Calculations on perovskite YScO$_{3}$ (100) on cubic SrTiO$_{3}$ (110) with r2SCAN+rVV10 with HSE06 band edges yield a valence band discontinuity ΔE$_{v}$ (positive if higher in YScO$_{3}$) of -0.236 eV and a conduction band discontinuity ΔE$_{c}$ (positive if higher in YScO$_{3}$) of 2.73 eV.